| formula | space group | functional | remark | energy difference ΔE with respect to the Pmmm ordered configuration [meV/atom] |
|---|---|---|---|---|
| VZnHgGa | Amm2 | vdW-DF-cx | doubtful: it includes the strain energy of another functional's geometry | 2.544 |